Calculated properties

| formula | symmetry | theory | remark | result |
|---|---|---|---|---|
| MnMo2O4 | I41/amd | r2SCAN+U | - | magnetic moment per formula unit 0.00 μB |
| tulameenite (FePt2Cu) | - | HSE06 hybrid DFT | other calculations of this phase find no net moment | magnetic moment 3.92 μB/formula unit |
| Tb6InSi2 | Immm | r2SCAN meta-GGA | 4f moments left out | magnetic moment per formula unit 0.34 μB |
| trigonal LiGaSe2 | P3_121, trigonal | rev-vdW-DF2 | - | total magnetic moment 0.00 μB/formula unit |
| tetragonal Lu5Ni2Sb | I4/mcm, tetragonal | r2SCAN meta-GGA | - | magnetic moment 0.00 μB per formula unit |
| tetragonal CsLi3(N3)4 | P-4, tetragonal | r2SCAN meta-GGA | - | net moment 0.00 μB/formula unit |
| tetragonal Cs3RhH4 | I4/mmm, tetragonal | r2SCAN meta-GGA | - | total spin moment per formula unit 0.00 μB |
| CeS | Fm-3m | PBE+D3 | - | magnetic moment per formula unit 0.00 μB |
| tetragonal LiCu3Al4Te8 | P-4, tetragonal | r2SCAN meta-GGA | - | net magnetic moment 0.00 μB per formula unit |
| orthorhombic MnS2 | Fmm2, orthorhombic | GGA-PBEsol | another spin order may be lower | magnetic moment 1.02 μB/formula unit |
| monoclinic Ba2SrAs2 | P2_1/c, monoclinic | r2SCANh | - | magnetic moment 0.00 μB per formula unit |
| cubic Li3Ni2Si3 | Pn-3m, cubic | GGA-PBE | - | total magnetic moment 0.00 μB/formula unit |
| tetragonal Mg4MnTe4Se | I-4, tetragonal | HSE06 hybrid DFT | the magnetic order is undecided | magnetic moment per formula unit 0.00 μB |
| triclinic CuSe6Cl2 | P-1, triclinic | r2SCAN meta-GGA | - | total magnetization per formula unit 0.00 μB |
| tetragonal Ca2Hf3C3O2 | I4/mmm, tetragonal | r2SCAN meta-GGA | - | net magnetic moment 0.00 μB/formula unit |
| orthorhombic CsAlTiO4 | Imm2, orthorhombic | r2SCAN meta-GGA | - | total spin moment per formula unit 0.00 μB |
| tetragonal GaAlP2 | P-4m2, tetragonal | r2SCAN+rVV10 | - | total magnetization per formula unit 0.00 μB |
| Cu2MgGaS4 | I-42m | r2SCAN meta-GGA | - | magnetic moment 0.62 μB/formula unit |
| rhombohedral Nb2Cr3Fe | R-3m, rhombohedral | GGA-PBEsol | other calculations of this phase find no net moment | magnetic moment 1.43 μB per formula unit |
| monoclinic NaCrSnSe4 | Pm, monoclinic | r2SCAN+rVV10 | - | magnetic moment 0.00 μB/formula unit |
| rhombohedral LiLa2NiO6 | R-3, rhombohedral | GGA-PBEsol | - | net magnetic moment 0.99 μB per formula unit |
| orthorhombic HfPtB | Pmmm, orthorhombic | r2SCAN meta-GGA | - | magnetic moment per formula unit 0.00 μB |
| hexagonal Nb2Mn3Si | P6_3/mmc, hexagonal | DFT-LDA | other calculations of this phase find no net moment | magnetic moment 2.58 μB per formula unit |
| monoclinic Na2BaPuCl8 | P2/m, monoclinic | r2SCAN+U | - | magnetic moment 4.00 μB/formula unit |